amorphous 56.2Ta2O5–43.8BaO (mol%); r²SCAN+rVV10 (remark: a learned potential made the glass); density 7.147 g/cm³; Young's modulus 69.6 GPa; mean coordination of the cations 6.45; mean bond length 2.282 Å; formation energy -3.17 eV/atom